Calculated properties

Task: estimate the r²SCAN result for K3ScSb2O6 (space group P-3m1).
Answer: convex hull distance ΔE_hull 0.0 meV/atom, cohesive energy 4.54 eV atom⁻¹, crystallographic density D_x 3.97 g/cm³ and ΔE_f with SOC -2.138 eV atom⁻¹